DFT results

[r2SCAN] cubic intermetallic Gd₂TcGa₆ (space group Fm3̄m): nearest neighbours (Tc–Ga) = 2.51 Å, nearest neighbours (Gd–Ga) = 3.12 Å
[r2SCAN+rVV10] monoclinic PdTiTe₄ (palladium titanium telluride) (space group P2/m): nearest neighbours (Pd–Te) = 2.70 Å, nearest neighbours (Ti–Te) = 2.72 Å
[r2SCAN+rVV10] AlSn4S6 (space group Cc): nearest neighbours (Al–S) = 2.25 Å, nearest neighbours (Sn–S) = 2.48 Å
[r2SCAN+rVV10] rhombohedral intermetallic BaSn₂Bi₂ (space group R3̄m): nearest neighbours (Sn–Bi) = 3.05 Å, nearest neighbours (Ba–Bi) = 3.52 Å
[r2SCAN+rVV10] Tl4Ce3S8 (space group R-3m): nearest neighbours (Ce–S) = 2.73 Å, nearest neighbours (Tl–S) = 3.03 Å
[r2SCAN] tetragonal ZnBeSi₂N₄ (space group I4̄): nearest neighbours (Si–N) = 1.74 Å, nearest neighbours (Be–N) = 1.82 Å, nearest neighbours (Zn–N) = 1.98 Å
[r2SCAN] tetragonal intermetallic CaLaRh₂ (space group P4/mmm): nearest neighbours (Ca–Rh) = 3.02 Å, nearest neighbours (La–Rh) = 3.02 Å
[r2SCAN] tetragonal Hf₄NiP (hafnium nickel phosphide) (space group P4/mcc): nearest neighbours (Ni–Ni) = 2.63 Å, nearest neighbours (P–P) = 2.63 Å, nearest neighbours (Hf–Ni) = 2.71 Å
[r2SCAN] VCo3Ni12 (space group P4/mmm): nearest neighbours (Co–Ni) = 2.46 Å, nearest neighbours (Ni–Ni) = 2.47 Å, nearest neighbours (V–Ni) = 2.47 Å
[r2SCAN+U+rVV10] monoclinic Cu₂MoBr₆ (copper molybdenum bromide) (space group C2/m): nearest neighbours (Cu–Br) = 2.38 Å, nearest neighbours (Mo–Br) = 2.61 Å
[r2SCAN] Ag5Au7 (space group C2/m): nearest neighbours (Au–Au) = 2.88 Å, nearest neighbours (Ag–Au) = 2.89 Å
[r2SCAN] orthorhombic intermetallic MnPd₆Ag₅ (space group Cmmm): nearest neighbours (Mn–Pd) = 2.75 Å, nearest neighbours (Pd–Ag) = 2.76 Å